Calculated properties

Within r2SCAN, Co3C2 (No. 164) is found to have a density of 5.73 g/cm^3, a decomposition energy (negative if stable) of 306 meV per atom, an E_coh per atom of 5.58 eV atom⁻¹ and a DOS at the Fermi level of 0.54 per eV per atom. Within LAK, Na2Zn3(SeO3)4 (C2/c) is found to have a length of lattice vector a of 12.207 Å, a lattice constant b of 6.750 Å, a lattice constant c of 14.664 Å and a β angle of 90.41 degrees.